crystal & symmetry & theory & remark & net moment [μB/formula unit] \\
\hline
tetragonal Pt$_{2}$NiZn & I4/mmm & DFT-LDA & - & 0.92 \\
orthorhombic Cs$_{2}$RbCaF$_{5}$ & Pmm2 & r²SCAN & - & 0.00 \\
Eu3Au2Zn2As4 & P-3m1 & r²SCAN & the magnetic order is undecided & 20.94 \\
tetragonal EuZn$_{2}$GaSi & I4mm & GGA-PBEsol & another spin order may be lower & 6.83 \\